{"compound": "orthorhombic NbMo", "space_group": "Cmmm", "method": "r2SCAN meta-GGA", "energy above the convex hull [meV atom⁻¹]": 49, "atomisation energy per atom [eV atom⁻¹]": 6.11, "DOS(EF) [per eV per atom]": 0.59, "Sommerfeld parameter γ from the bare DOS at EF [mJ/(mol K²)]": 2.80, "ρ [g cm⁻³]": 9.41, "observed": "Nb0.5Mo0.5 (alloy, bcc, Im-3m): Sommerfeld coefficient 2.01 mJ/(mol K²)"}
{"compound": "triclinic AgMoCl₆", "space_group": "P1̄", "method": "r²SCAN+U+rVV10", "energy above the convex hull [meV atom⁻¹]": 12, "DOS(EF) [per eV per atom]": 0.28, "Sommerfeld parameter γ from the bare DOS at EF [mJ/(mol K²)]": 5.20, "ρ [g cm⁻³]": 3.56}
{"compound": "La2Cu3Al", "space_group": "P63/mmc", "method": "r2SCAN meta-GGA", "energy above the convex hull [meV atom⁻¹]": 16, "atomisation energy per atom [eV atom⁻¹]": 4.13, "DOS(EF) [per eV per atom]": 0.41, "Sommerfeld parameter γ from the bare DOS at EF [mJ/(mol K²)]": 5.76, "ρ [g cm⁻³]": 7.07}
{"compound": "La2MgSn9", "space_group": "P4/mmm", "method": "r2SCAN meta-GGA", "energy above the convex hull [meV atom⁻¹]": 74, "atomisation energy per atom [eV atom⁻¹]": 3.58, "DOS(EF) [per eV per atom]": 0.52, "Sommerfeld parameter γ from the bare DOS at EF [mJ/(mol K²)]": 14.6, "ρ [g cm⁻³]": 7.04, "energy of formation including the spin-orbit interaction [eV atom⁻¹]": -0.331}